Computed values

crystal  symmetry  method  result
ordered TiIn0.5Al0.5  P4/mmm, No. 123  AM05  volume of the conventional unit cell 68.36 Å³; number of atoms in the cell 4
Zn2SnO4 (dizinc stannate)  Pbam, No. 55  MACE-MPA-0 (machine-learned potential)  volume of the conventional unit cell 169.4 Å³; number of formula units Z 2
Ti2Cd  I4/mmm, No. 139  GGA-PBEsol  volume of the conventional unit cell 105.6 Å³; number of formula units Z 2
NbNi3Zn2As3  Imm2  r²SCAN  volume of the conventional unit cell 271.6 Å³; number of atoms in the cell 18
Zn5SeS4  I-4  HSE06+D3  volume of the conventional unit cell (20 atoms) 395.6 Å³
phenacite-type germanium(IV) nitride  -  GGA-PBE  volume of the conventional unit cell (14 atoms) 182.2 Å³; volume per atom 13.02 Å³
PtRhCu2  C2/m  GGA-PBEsol  volume of the conventional unit cell 104.1 Å³; number of formula units Z 2
stannite-type copper zinc silicon selenide  -  LDA  volume of the conventional unit cell (16 atoms) 321.9 Å³
TiNI  R-3m  r2SCAN+D4  volume of the conventional unit cell (hexagonal axes) 335.5 Å³; number of formula units Z 6
ScYAlN3  Imm2  GGA-PBEsol  volume of the conventional unit cell (12 atoms) 137.3 Å³
Ga2AsBi  I-42d, No. 122  WC  volume of the conventional unit cell (Z = 4) 431.4 Å³; volume per atom 26.96 Å³
Ga7N3Sb4  R3, No. 146  GGA-PBEsol  volume of the conventional unit cell (hexagonal axes) 811.3 Å³; number of atoms in the cell 42